DFT results

Crystal; Space group; System; Theory; Result; lab value
SbTeTm; P4/nmm; -; GGA-PBE; "theoretical density 8.37 g cm⁻³; energy relative to the most stable decomposition products -24 meV per atom; total density of states (TDOS) at EF 0.25 per eV per atom"; -
RuSi3U2; P6/mmm; -; r²SCAN; "theoretical density 9.61 g cm⁻³; cohesive energy 5.80 eV/atom; total density of states (TDOS) at EF 0.73 per eV per atom"; -
IrY3; Pnma; -; r²SCAN; "theoretical density 7.02 g cm⁻³; energy relative to the most stable decomposition products 2 meV per atom; cohesive energy 5.47 eV/atom; total density of states (TDOS) at EF 0.97 per eV per atom"; -
CaH6TcTh; F-43m; -; r²SCAN; "theoretical density 6.42 g cm⁻³; energy relative to the most stable decomposition products 26 meV per atom; cohesive energy 3.66 eV/atom; total density of states (TDOS) at EF 0.53 per eV per atom"; -
CuIn5Se8; P-4; -; r²SCAN; "theoretical density 5.36 g cm⁻³; energy relative to the most stable decomposition products 9 meV per atom; cohesive energy 3.23 eV/atom"; -
SrZnBi2; I4/mmm; -; r²SCAN; "theoretical density 7.90 g cm⁻³; energy relative to the most stable decomposition products 13 meV per atom; cohesive energy 2.49 eV/atom; total density of states (TDOS) at EF 0.16 per eV per atom"; -
Hg3NaRh; Pm-3m; -; r²SCAN; "theoretical density 8.60 g cm⁻³; energy relative to the most stable decomposition products 124 meV per atom; cohesive energy 1.64 eV/atom; total density of states (TDOS) at EF 0.30 per eV per atom"; -
Ba3SnH2; Cmcm; -; r²SCAN; "theoretical density 4.48 g cm⁻³; energy relative to the most stable decomposition products 37 meV per atom; cohesive energy 3.01 eV/atom"; -
AsAuCs; Cmce; -; r²SCAN; "theoretical density 6.69 g cm⁻³; energy relative to the most stable decomposition products -43 meV per atom; cohesive energy 2.92 eV/atom"; -
CdInLa; P6_3mc; -; r²SCAN; "theoretical density 7.21 g cm⁻³; energy relative to the most stable decomposition products -52 meV per atom; cohesive energy 3.09 eV/atom; total density of states (TDOS) at EF 0.10 per eV per atom"; -
Ag2Cr5Li2O10; P-3m1; -; r2SCAN+U; "theoretical density 5.42 g cm⁻³; energy relative to the most stable decomposition products 42 meV per atom; total density of states (TDOS) at EF 0.15 per eV per atom"; -
CaP2Sn; I-42d; -; r²SCAN; "theoretical density 3.40 g cm⁻³; energy relative to the most stable decomposition products 124 meV per atom; cohesive energy 3.63 eV/atom"; -
CeGaMg; P-62m; -; r²SCAN; "theoretical density 5.24 g cm⁻³; energy relative to the most stable decomposition products -50 meV per atom; cohesive energy 3.33 eV/atom; total density of states (TDOS) at EF 0.14 per eV per atom"; -
potassium tetrafluoroaurate (KAuF4); Pm-3m; -; r²SCAN; "theoretical density 3.68 g cm⁻³; energy relative to the most stable decomposition products 56 meV per atom; cohesive energy 3.21 eV/atom"; KAuF4 (KBrF4 type, I4/mcm): density 5.07 g/cm³ (powder, X-ray density)
BiTh; Pm-3m; -; LDA; "theoretical density 12.73 g cm⁻³; total density of states (TDOS) at EF 1.15 per eV per atom"; -
C3K2Mg2O9; R32; -; r2SCAN+rVV10; "theoretical density 2.89 g cm⁻³; cohesive energy 5.51 eV/atom"; -
AgF7Ru; C2/m; -; r²SCAN; "theoretical density 3.55 g cm⁻³; energy relative to the most stable decomposition products 30 meV per atom; cohesive energy 3.43 eV/atom"; -
As5CrLa3; P6_3/mcm; -; GGA-PBE; "theoretical density 6.76 g cm⁻³; energy relative to the most stable decomposition products 51 meV per atom; cohesive energy 4.56 eV/atom; total density of states (TDOS) at EF 0.35 per eV per atom"; -
lithium manganese(III) oxide (LiMnO2); I4_1/amd; -; r2SCAN+U; "theoretical density 4.38 g cm⁻³; total density of states (TDOS) at EF 0.14 per eV per atom"; LiMnO2 (orthorhombic, Pmmn): density 4.2 g/cm³
Ca3Mg3Sb4; R3m; -; r²SCAN; "theoretical density 3.82 g cm⁻³; cohesive energy 3.07 eV/atom"; -
LiVMoO4; Imma; no spin; r²SCAN; "theoretical density 5.19 g cm⁻³; cohesive energy 5.49 eV/atom; total density of states (TDOS) at EF 0.763 per eV per atom"; -
Al3C3Hf2N; P6_3/mmc; -; GGA-PBE; "theoretical density 7.74 g cm⁻³; energy relative to the most stable decomposition products 139 meV per atom; cohesive energy 6.39 eV/atom; total density of states (TDOS) at EF 0.16 per eV per atom"; -
MgO7ReV; R3; -; r²SCAN; "theoretical density 3.38 g cm⁻³; energy relative to the most stable decomposition products 80 meV per atom; cohesive energy 5.63 eV/atom"; -
molybdenum tetraphosphide (MoP4); C2/c; -; r2SCAN+rVV10; "theoretical density 4.51 g cm⁻³; energy relative to the most stable decomposition products -60 meV per atom; cohesive energy 4.45 eV/atom; total density of states (TDOS) at EF 0.06 per eV per atom"; -
BrGeI; Pmmn; -; r2SCAN+D4; theoretical density 4.53 g cm⁻³; -
K2TlTe6; Imm2; -; r2SCAN+rVV10; "theoretical density 5.18 g cm⁻³; energy relative to the most stable decomposition products 56 meV per atom; cohesive energy 2.62 eV/atom; total density of states (TDOS) at EF 0.23 per eV per atom"; -
CNTi2; I4_1/amd; -; r²SCAN; "theoretical density 5.16 g cm⁻³; energy relative to the most stable decomposition products -7 meV per atom; cohesive energy 6.95 eV/atom; total density of states (TDOS) at EF 0.31 per eV per atom"; -
BiPd3S2Tl; R-3m; -; r²SCAN; "theoretical density 9.23 g cm⁻³; cohesive energy 3.63 eV/atom; total density of states (TDOS) at EF 0.344 per eV per atom"; -
BrF5Sr3; Cmcm; -; GGA-PBE; "theoretical density 4.44 g cm⁻³; energy relative to the most stable decomposition products 62 meV per atom; cohesive energy 4.92 eV/atom"; -
rock salt holmium monosulfide; -; -; r²SCAN; "theoretical density 8.00 g cm⁻³; energy relative to the most stable decomposition products -34 meV per atom; total density of states (TDOS) at EF 0.42 per eV per atom"; -
Na2O3Ti; C2/m; -; r²SCAN; "theoretical density 3.60 g cm⁻³; energy relative to the most stable decomposition products 6 meV per atom; cohesive energy 5.22 eV/atom"; Na2O3Ti (phase not stated): density 3.19 g/cm³
Ni4SeSi; I4/mmm; -; r2SCAN+rVV10; "theoretical density 7.45 g cm⁻³; cohesive energy 4.96 eV/atom; total density of states (TDOS) at EF 0.402 per eV per atom"; -